Calculated properties

With r²SCAN, we obtain for the 155Gd Mössbauer spectrum of Gd3Sb5O12 in I-43m a Gd Mössbauer isomer shift with respect to a source in SmPd3 of 0.53 mm/s, a Gd quadrupole coupling constant of -10.75 mm/s, a principal EFG component Vzz at the Gd site of -24.4 ×10²¹ V/m² and an EFG asymmetry parameter η at the Gd site of 0.00.